Simulation summary

We ran r²SCAN on PdVTi [P4/nmm] (remark: The state that began with all its spins parallel has lost its moments, and lies 14 meV per spin above this order in r2SCAN, which is far less than parallel spins do in the model. So its spins don't follow the model, and none of these values can be relied on) and found that its Curie–Weiss θ is -320 K.